Computed values

Formula & Symmetry & Case & Method & Remark & Result \\
\hline
Ga$_{5}$In$_{3}$N$_{5}$As$_{3}$ & Pmm2 & - & GGA-PBEsol & - & reflectance (589 nm) 28.44 %; refractive index at a wavelength of 589 nm 3.209; k at 589 nm 0.469; k at 193 nm 2.122 \\
Al$_{6}$NbTi & Cmme & under 8 GPa pressure & r2SCAN-L & - & reflectance (589 nm) 51.83 %; k at 589 nm 2.705; refractive index at a wavelength of 193 nm 1.302; k at 193 nm 3.290 \\
V$_{2}$TaC$_{2}$ & Cmc2$_{1}$ & - & GGA-PBEsol & - & reflectance (589 nm) 51.44 %; refractive index at a wavelength of 589 nm 3.097; k at 589 nm 2.954; refractive index at a wavelength of 193 nm 2.159; k at 193 nm 2.302 \\
Ga$_{2}$CdCoSr & P4/mmm & lattice parameters set to SrCoZnGa$_{2}$ values & r2SCAN meta-GGA & doubtful: the cells may be in different spin or electronic states, so their differences needn't come from the stated change & reflectance (589 nm) 49.50 %; refractive index at a wavelength of 589 nm 4.249; k at 589 nm 2.471; refractive index at a wavelength of 193 nm 1.162; k at 193 nm 1.949 \\